PBE run on trigonal GaAl2P3 (space group P3m1) finished: conventional cell volume = 250.4 Å³, number of formula units Z = 2
r2SCAN run on Ba2CoNpO6 (space group Fm-3m) finished: cell volume = 575.6 Å³, number of formula units Z = 4, volume per atom = 14.39 Å³
MEAM (force field) run on orthorhombic Fe2Ni (space group Immm) (remark: doubtful: it relaxed to a cell whose proportions differ from the given one's by over 8%) finished: cell volume V = 69.89 Å³, number of formula units Z = 2, volume per atom = 11.65 Å³
r2SCAN run on monoclinic KAu(IO3)4 (space group C2) finished: volume of the unit cell (Z = 2) = 585.7 Å³, volume per atom = 16.27 Å³